LiPu₄F₁₀ (space group P1̄, triclinic) was studied in r2SCAN+U, where its ω_p equals 0.55 eV, its square root of the mean-square Fermi velocity equals 0.45 ×10⁵ m/s, its product of resistivity and mean free path equals 93.7 ×10⁻¹⁶ Ω m², its smallest principal plasma frequency equals 0.49 eV, its ω_p,max equals 0.63 eV and its ρ_0λ along the best axis equals 65.5 ×10⁻¹⁶ Ω m². Within DFT (r2SCAN), La3Rh (space group Pnma) is found to have an ω_p of 1.96 eV, a square root of the mean-square Fermi velocity of 2.14 ×10⁵ m/s, a product of resistivity and mean free path of 29.6 ×10⁻¹⁶ Ω m², a smallest principal plasma frequency of 1.85 eV, an ω_p,max of 2.04 eV and a ρ_0λ along the best axis of 28.4 ×10⁻¹⁶ Ω m². La5HgTe4 (space group I4/m) was studied in r2SCAN+rVV10, where its ω_p equals 2.11 eV, its square root of the mean-square Fermi velocity equals 3.44 ×10⁵ m/s, its product of resistivity and mean free path equals 40.9 ×10⁻¹⁶ Ω m², its smallest principal plasma frequency equals 2.08 eV, its ω_p,max equals 2.13 eV and its ρ_0λ along the best axis equals 39.9 ×10⁻¹⁶ Ω m². Sr2SnN (space group Cmcm) was studied in r2SCAN+rVV10, where its ω_p equals 3.72 eV, its square root of the mean-square Fermi velocity equals 7.65 ×10⁵ m/s, its product of resistivity and mean free path equals 31.6 ×10⁻¹⁶ Ω m², its smallest principal plasma frequency equals 0.44 eV, its ω_p,max equals 5.83 eV and its ρ_0λ along the best axis equals 14.5 ×10⁻¹⁶ Ω m². Ti3W3B4 (space group Amm2) was studied in DFT (r2SCAN), where its ω_p equals 3.95 eV, its square root of the mean-square Fermi velocity equals 4.66 ×10⁵ m/s, its product of resistivity and mean free path equals 15.4 ×10⁻¹⁶ Ω m², its smallest principal plasma frequency equals 3.05 eV, its ω_p,max equals 5.25 eV and its ρ_0λ along the best axis equals 8.96 ×10⁻¹⁶ Ω m². CaRh2Ga9 (space group P6/mmm) was studied in DFT (r2SCAN), where its ω_p equals 3.47 eV, its square root of the mean-square Fermi velocity equals 5.93 ×10⁵ m/s, its product of resistivity and mean free path equals 28.0 ×10⁻¹⁶ Ω m², its smallest principal plasma frequency equals 3.30 eV, its ω_p,max equals 3.80 eV and its ρ_0λ along the best axis equals 23.7 ×10⁻¹⁶ Ω m². ordered AuIn₀.₇₅Ga₀.₂₅ (space group P2/c, monoclinic) was studied in DFT (r2SCAN), where its ω_p equals 6.95 eV, its square root of the mean-square Fermi velocity equals 11.1 ×10⁵ m/s, its product of resistivity and mean free path equals 11.8 ×10⁻¹⁶ Ω m², its smallest principal plasma frequency equals 6.70 eV, its ω_p,max equals 7.20 eV and its ρ_0λ along the best axis equals 10.9 ×10⁻¹⁶ Ω m². Within DFT (r2SCAN), La3Cu2Sn3 (space group Cmcm) is found to have an ω_p of 1.85 eV, a square root of the mean-square Fermi velocity of 2.71 ×10⁵ m/s, a product of resistivity and mean free path of 43.2 ×10⁻¹⁶ Ω m², a smallest principal plasma frequency of 1.55 eV, an ω_p,max of 2.06 eV and a ρ_0λ along the best axis of 34.3 ×10⁻¹⁶ Ω m². Nb₂NiRh (space group P4/mmm, tetragonal) was studied in DFT (r2SCAN), where its ω_p equals 6.40 eV, its square root of the mean-square Fermi velocity equals 5.03 ×10⁵ m/s, its product of resistivity and mean free path equals 6.83 ×10⁻¹⁶ Ω m², its smallest principal plasma frequency equals 6.24 eV, its ω_p,max equals 6.72 eV and its ρ_0λ along the best axis equals 6.33 ×10⁻¹⁶ Ω m². NiAu₂ScO₆ (space group C2/c, monoclinic) was studied in r2SCAN+U, where its ω_p equals 1.51 eV, its square root of the mean-square Fermi velocity equals 1.93 ×10⁵ m/s, its product of resistivity and mean free path equals 45.9 ×10⁻¹⁶ Ω m², its smallest principal plasma frequency equals 0.98 eV, its ω_p,max equals 2.15 eV and its ρ_0λ along the best axis equals 28.2 ×10⁻¹⁶ Ω m². Tl₃MnPu₂Se₆ (space group C2/m, monoclinic) was studied in r2SCAN+rVV10, where its ω_p equals 0.48 eV, its square root of the mean-square Fermi velocity equals 1.06 ×10⁵ m/s, its product of resistivity and mean free path equals 245 ×10⁻¹⁶ Ω m², its smallest principal plasma frequency equals 0.32 eV, its ω_p,max equals 0.69 eV and its ρ_0λ along the best axis equals 128 ×10⁻¹⁶ Ω m². Within DFT (r2SCAN), Zn₆GaAl₁₂ (space group R3̄, rhombohedral) is found to have an ω_p of 9.23 eV, a square root of the mean-square Fermi velocity of 12.4 ×10⁵ m/s, a product of resistivity and mean free path of 7.62 ×10⁻¹⁶ Ω m², a smallest principal plasma frequency of 9.19 eV, an ω_p,max of 9.32 eV and a ρ_0λ along the best axis of 7.47 ×10⁻¹⁶ Ω m². Within DFT (r2SCAN), BaAuZn (space group P-6m2) is found to have an ω_p of 4.81 eV, a square root of the mean-square Fermi velocity of 6.20 ×10⁵ m/s, a product of resistivity and mean free path of 14.7 ×10⁻¹⁶ Ω m², a smallest principal plasma frequency of 3.95 eV, an ω_p,max of 5.18 eV and a ρ_0λ along the best axis of 14.2 ×10⁻¹⁶ Ω m². Nb₃PN (space group Cmcm, orthorhombic) was studied in DFT (r2SCAN), where its ω_p equals 3.96 eV, its square root of the mean-square Fermi velocity equals 4.50 ×10⁵ m/s, its product of resistivity and mean free path equals 15.3 ×10⁻¹⁶ Ω m², its smallest principal plasma frequency equals 2.57 eV, its ω_p,max equals 4.77 eV and its ρ_0λ along the best axis equals 11.2 ×10⁻¹⁶ Ω m². Within r2SCAN+rVV10, Nb2Te3Se (space group P-6m2) is found to have an ω_p of 1.44 eV, a square root of the mean-square Fermi velocity of 2.25 ×10⁵ m/s, a product of resistivity and mean free path of 59.6 ×10⁻¹⁶ Ω m², a smallest principal plasma frequency of 0.79 eV, an ω_p,max of 1.67 eV and a ρ_0λ along the best axis of 44.6 ×10⁻¹⁶ Ω m². Ni₆GeSb (space group Pmm2, orthorhombic) was studied in DFT (r2SCAN), where its ω_p equals 4.86 eV, its square root of the mean-square Fermi velocity equals 4.12 ×10⁵ m/s, its product of resistivity and mean free path equals 8.91 ×10⁻¹⁶ Ω m², its smallest principal plasma frequency equals 4.07 eV, its ω_p,max equals 5.49 eV and its ρ_0λ along the best axis equals 6.93 ×10⁻¹⁶ Ω m².